Computed values

A neutral sulfur vacancy in NaNdS2O8 (space group P-1) (2i, frac. coords. 0.13 0.32 0.79, μ_S at the S-rich limit) was studied in r²SCAN, where its defect formation enthalpy ΔHf equals 9.04 eV.